Crystal	Symmetry	System	Functional	Remark	Result
Pb4SrTe5	#166	+0.8% biaxial strain in the (0001) plane	GGA-PBEsol	-	mean atomic volume 34 A^3/atom
Hf2Zn3	Cmcm	-	r²SCAN	-	colour parameter L* 72; color coordinate a* 3; colour coordinate b* 2; C*ab 4
α-quartz SiO2	P3221	C on O's site next to F on O's site	r²SCAN	C_O–F_O(+1) has rearranged away from the named sites	pair binding energy for (C_O-F_O)• formed from C_O× + F_O• (positive if bound) 0.57 eV
amorphous In79Ga14W7 oxide	-	-	r²SCAN	a learned potential made the glass	static dielectric constant 16.338
HfZrO4	P21	B on Zr's site	r²SCAN with HSE06 band edges	-	(3+/2+) thermodynamic transition level above the valence band edge 1.05 eV; (3+/2+) thermodynamic transition level below the conduction band edge 4.66 eV
Eu2IrRhSn4	#38	-	r²SCAN	-	magnetic moment per atom 1.7 μB per atom
In5S8Tl	#8	-	r²SCAN	-	thallium electric field gradient (Vzz) 3.82 ×10²¹ V/m²; thallium electric field gradient (EFG) asymmetry parameter 0.44
CH7F5N4Zr	#62	-	r²SCAN+rVV10	-	VB1–VB2 splitting 0.00 eV
2H-tungsten diselenide	-	(H_i + O_Se) complex	HSE	-	pair binding energy for (O_Se-H_i)• formed from O_Se× + H_i• (positive if bound) 0.24 eV; pair binding energy for (O_Se-H_i)× formed from O_Se× + H_i× (positive if bound) 0.10 eV; pair binding energy for (O_Se-H_i)′ formed from O_Se× + H_i× + e⁻ (positive if bound) 0.13 eV
Mg3MnO4	#139	(100)-oriented surface, 10.6 Å film	HSE12	not the ground state; doubtful: this k-mesh is coarse for a metal	surface electron affinity (EA) 1.3 eV
B4Co4U	#137	-	r²SCAN	-	Im ε_inter at ħω = 0.5 eV 46; Im ε_inter at ħω = 0.75 eV 37; Im ε_inter at ħω = 1 eV 36; Im ε_inter at ħω = 1.25 eV 30; Im ε_inter at ħω = 1.5 eV 28; Im ε_inter at ħω = 2 eV 28
In2S5Sn2	#12	-	r²SCAN+rVV10 shifted to the HSE06 gap	-	RI (long-wavelength limit) 3.15; electronic dielectric constant 9.89; 589 nm refractive index 3.41; zero-frequency electronic birefringence Δn(0) 0.457; birefringence value (Δn) at λ = 589 nm 0.441; direct optical absorption onset E_onset at 1 μm⁻¹ 0.68 eV
B3F12Sr	#176	-	r²SCAN	-	Sr 4d projected DOS at the Fermi level (states/eV per Sr atom) 0.008; B 2p projected DOS at the Fermi level (states/eV per B atom) 0.003; F 2p projected DOS at the Fermi level (states/eV per F atom) 0.94
I6LaPr	#38	-	HSE	4f levels left out	computed direct gap Eg^dir 2.80 eV; bandgap calculated with spin–orbit coupling (SOC) 2.35 eV; computed SOC-corrected minimum direct gap 2.62 eV
Cu2FeO4	#6	-	r²SCAN+U	-	energy above the ground-state hull 110 meV atom⁻¹; calculated density 5.72 g/cc
RbNaS	P4/nmm	electrons	HSE06+SOC	-	S at carrier concentration 1e+18 cm⁻³ and T = 300 K -337 μV/K; S at carrier concentration 1e+19 cm⁻³ and T = 300 K -155 μV/K; S at carrier concentration 1e+20 cm⁻³ and T = 300 K -43 μV/K
Ba2O5Se	#107	-	the RPA on formation and cohesion (on r²SCAN's orbitals)	-	cohesive energy in the random-phase approximation 4.41 eV per atom
Bi4MgO28P8	#1	-	r²SCAN+SOC	-	VB spin splitting 8 meV; spin splitting of the conduction band 0.00 meV
C6H16F6N2OTi	#2	-	HSE	-	computed direct gap Eg^dir 6.20 eV; bandgap calculated with spin–orbit coupling (SOC) 6.19 eV
Be2GeP4Si	#82	-	HSE	-	electronic dielectric constant 8.74; optical refractive index 2.96; birefringence magnitude 0.007; optical reflectivity at photon energies below Eg 0.244; electronic polarizability volume 23.5 Å³ per formula unit
Fe5Si	#164	-	r²SCAN	-	bulk modulus K 175 GPa
Co3Cr2Zn	#123	-	r²SCAN	-	magnetisation μ0M 1.02 T; P(EF) 54 %
LaLi2O4Rh	#10	-	SevenNet-l3i5 (machine-learned potential)	-	lowest optical phonon frequency at Γ (imaginary shown as negative) -205.7 cm-1
AgTaF6(001) [P42/mcm] with a V2AlC(0001) [P63/mmc] overlayer	-	-	r²SCAN+rVV10	-	shortest interfacial contact distance 1.98 Å; interface dipole (ID) 1.03 eV